Calculated properties

[r²SCAN+rVV10] Tl2Ag2PuSe4 in C2/m: energy above the hull (EAH) = 0.0 meV atom⁻¹, cohesive energy per atom = 3.61 eV/atom, crystal density = 8.38 g/cm³, formation energy with SOC = -0.741 eV/atom
[SCAN+rVV10] NaBaAgHfS4 in I-4: formation energy per atom = -1.59 eV/atom
[DFT-r2SCAN] amorphous Co79Fe11Y10 (remark: a learned potential made the glass; this method failed its lab check): vibrational contribution to the thermal conductivity at 300 K = 0.80 W/(m K)
[r²SCAN+rVV10] Ge1 P2 in Pbam: E_exf per unit area = 20.5 meV/Å^2, energy per atom required to isolate a layer from the bulk = 60 meV atom⁻¹, single-layer ionization energy (IE) = 5.79 eV, monolayer electron affinity χ = 4.21 eV
[DFT-r2SCAN] Ca2 O8 Sn3 in C2/m, at T = 600 K: ω at 50% κph accumulation (100 nm grains) = 77 cm^-1, ω at 90% κph accumulation (100 nm grains) = 210 cm^-1
[DFT-r2SCAN] Co1 Er1 Ge2 in Cmcm: interband part of Im ε(ω) at a photon energy of 3 eV = 13, interband part of Im ε(ω) at a photon energy of 5 eV = 11
[r²SCAN+rVV10] Gd1 I6 In1 in C2: per-atom electron population of the occupied Gd(5d) states = 1.8, per-atom electron population of the occupied Gd(4f) states = 7.1, gadolinium 4f band centre (filled states only, valence band top at zero) = -4.60 eV, per-atom electron population of the occupied In(5s) states = 1.0, indium 5s band centre (filled states only, valence band top at zero) = -5.51 eV, per-atom electron population of the occupied In(5p) states = 1.7
[DFT-r2SCAN] Co1 Cu2 La8 in C2/m: D(EF) = 0.98 per eV per atom